Simulation summary

Crystal & Space group & Theory & Unit cell volume [Å³] & Number of atoms in the cell \\
\hline
Cs$_{4}$Pd$_{2}$Te$_{3}$Se & Pm, #6 & PBEsol & 352.4 & 10 \\